C<sub>5</sub>H<sub>10</sub>N<sub>2</sub>Se<sub>2</sub> (space group No. 15)
functional: HSE06+D3
unit-cell volume (76 atoms): 759.3 Å³

Ru<sub>2</sub>CsAs<sub>2</sub> (space group No. 139)
functional: r²SCAN
unit-cell volume (10 atoms): 244.1 Å³

Ti3TaSn2 (space group P-3m1)
functional: PBEsol
cell volume (6 atoms): 106.1 Å³

In<sub>4</sub>CdAs<sub>4</sub>Se (space group No. 160)
functional: r²SCAN+rVV10
cell volume V (hexagonal axes, 30 atoms): 846.0 Å³
volume per atom: 28.20 Å³

RbSbO<sub>3</sub> (space group No. 148)
functional: r²SCAN
unit cell volume (hexagonal axes, Z = 6): 498.3 Å³

CuYBaSeS<sub>2</sub> (space group No. 63)
functional: r²SCAN
unit-cell volume (Z = 4): 588.5 Å³

Bi2InSe4Cl (space group C2/m)
functional: PBEsol
cell volume (16 atoms): 407.7 Å³
volume per atom: 25.48 Å³

BiNa<sub>2</sub>Cs (space group No. 59)
functional: r²SCAN+rVV10
conventional cell volume: 318.6 Å³
number of atoms in the cell: 8

BiInSe<sub>2</sub> (space group No. 166)
functional: BLYP
conventional cell volume (hexagonal axes, Z = 3): 395.0 Å³

SnGe7Se5Te2S (space group Pm)
functional: rev-vdW-DF2
conventional cell volume: 398.2 Å³
number of atoms in the cell: 16

Li4ZrTiO6 (space group C2)
functional: PBEsol
cell volume: 221.7 Å³
number of formula units Z: 2
volume per atom: 9.239 Å³

AlInSb<sub>2</sub> (space group No. 122)
functional: r²SCAN+rVV10
unit cell volume: 507.2 Å³
number of formula units Z: 4
volume per atom: 31.70 Å³

CdAg<sub>2</sub>SiS<sub>2</sub>Te<sub>2</sub> (space group No. 42)
functional: r²SCAN
unit cell volume (32 atoms): 854.3 Å³

GaFeMn<sub>6</sub>C<sub>2</sub> (space group No. 225)
functional: PBEsol
remark: doubtful
unit cell volume: 434.0 Å³
number of formula units Z: 4
volume per atom: 10.85 Å³

RuY<sub>2</sub>Si (space group No. 38)
functional: r²SCAN+rVV10
cell volume V (Z = 2): 173.8 Å³
volume per atom: 21.72 Å³

Zn<sub>4</sub>Hg<sub>3</sub>CdS<sub>8</sub> (space group No. 156)
functional: r²SCANh
volume of the conventional unit cell: 359.9 Å³
number of formula units Z: 1
volume per atom: 22.50 Å³

Ca<sub>2</sub>P (space group No. 225)
functional: r²SCAN+rVV10
unit cell volume (Z = 4): 312.8 Å³

Ga<sub>8</sub>Ag (space group No. 139)
functional: r²SCAN
cell volume: 317.0 Å³
number of formula units Z: 2

Co2Pt2GaGe (space group P-6m2)
functional: PBEsol
volume of the unit cell (6 atoms): 80.57 Å³
volume per atom: 13.43 Å³

Ti<sub>3</sub>VSi<sub>2</sub>Ge<sub>2</sub> (space group No. 6)
functional: r²SCAN
cell volume (Z = 1): 119.6 Å³

Zn5HgS6 (space group P1)
functional: LDA
cell volume V (12 atoms): 213.8 Å³

AuRb<sub>2</sub>I (space group No. 63)
functional: r²SCAN+SOC
unit cell volume (16 atoms): 695.6 Å³

BeWN2 (space group P63mc)
functional: r²SCANh
volume of the unit cell: 70.40 Å³
number of atoms in the cell: 8
volume per atom: 8.800 Å³

Ca2ZrTiO6 (space group P4/mmm)
functional: PBE
unit-cell volume (10 atoms): 130.3 Å³